{"formula": "AgI", "sg": "P63/mmc", "xc": "r2SCAN+rVV10", "density [g/cm³]": 6.89, "cohesive energy [eV/atom]": 2.56, "measured": "AgI (iodyrite, hexagonal, P63mc): density 5.69 g/cm³ (specific gravity); AgI (phase not stated): cohesive energy 108 kcal/mol"}
{"formula": "CaTlLiO3", "sg": "C2/m, #12", "xc": "r2SCAN", "density [g/cm³]": 6.53, "energy above competing phases [meV/atom]": 20, "cohesive energy [eV/atom]": 4.28}
{"formula": "B1 lead sulphide", "xc": "r2SCAN", "density [g/cm³]": 7.45, "energy above competing phases [meV/atom]": -367, "cohesive energy [eV/atom]": 3.55, "measured": "density 7500 kg/m³ (cubic, 299 K), cohesive energy 137 kcal/mol"}
{"formula": "Heusler SnMnRh2", "sg": "Fm-3m, #225", "xc": "r2SCAN", "density [g/cm³]": 10.31, "cohesive energy [eV/atom]": 4.94, "states at Fermi level [per eV per atom]": 0.29}
{"formula": "W3Li3N5", "sg": "R3m, #160", "xc": "r2SCAN", "density [g/cm³]": 10.45, "cohesive energy [eV/atom]": 5.52, "states at Fermi level [per eV per atom]": 0.08}
{"formula": "GaAgTl2F6", "sg": "C2/m, #12", "xc": "r2SCAN", "density [g/cm³]": 7.32, "energy above competing phases [meV/atom]": -23, "cohesive energy [eV/atom]": 3.75}
{"formula": "PbTl2F4", "sg": "P4/nmm, #129", "xc": "r2SCAN+rVV10", "density [g/cm³]": 8.94, "cohesive energy [eV/atom]": 3.80}
{"formula": "HgIn2Se4", "sg": "I-4", "xc": "r2SCAN+rVV10", "density [g/cm³]": 6.20, "energy above competing phases [meV/atom]": -22, "cohesive energy [eV/atom]": 2.98, "measured": "density 6.3 g/cm³ (defect chalcopyrite)"}
{"formula": "AlW2N", "sg": "P6_3/mmc, #194", "xc": "PBEsol", "density [g/cm³]": 13.42, "mean distance to the nearest neighbour [Å]": 2.321, "lattice constant a [Å]": 2.812, "lattice constant c [Å]": 14.77, "mean distance from the W site to its 3 nearest neighbours [Å]": 2.168}
{"formula": "CsRbPb2Br6", "sg": "Pm", "xc": "r2SCAN+rVV10", "density [g/cm³]": 4.76, "energy above competing phases [meV/atom]": 31, "cohesive energy [eV/atom]": 3.11}
{"formula": "Bi2SnK2", "sg": "Ibam, #72", "xc": "r2SCAN+rVV10", "density [g/cm³]": 4.94, "energy above competing phases [meV/atom]": 41, "cohesive energy [eV/atom]": 2.44}
{"formula": "MnTiSc2C4", "sg": "Immm, #71", "xc": "PBE", "density [g/cm³]": 4.66, "energy above competing phases [meV/atom]": 61, "cohesive energy [eV/atom]": 6.56, "states at Fermi level [per eV per atom]": 0.43}
{"formula": "ordered Cs0.5Rb1.5PdC2", "sg": "Cm, #8", "xc": "PBEsol", "density [g/cm³]": 4.075, "mean distance to the nearest neighbour [Å]": 2.169, "lattice constant a [Å]": 14.04, "lattice constant b [Å]": 5.399, "lattice constant c [Å]": 9.373, "β of the conventional cell [°]": 131.8}
{"formula": "Zr2Sr2BaO7", "sg": "I4/mmm, #139", "xc": "r2SCAN", "density [g/cm³]": 5.50, "energy above competing phases [meV/atom]": 17, "cohesive energy [eV/atom]": 6.54}
{"formula": "WCr2N4", "sg": "Fd-3m, #227", "xc": "PBE", "density [g/cm³]": 7.74, "energy above competing phases [meV/atom]": 65, "cohesive energy [eV/atom]": 5.78}
{"formula": "RhEu2Si", "sg": "Amm2, #38", "xc": "PBE", "density [g/cm³]": 7.28, "energy above competing phases [meV/atom]": 34, "cohesive energy [eV/atom]": 4.17, "states at Fermi level [per eV per atom]": 1.10}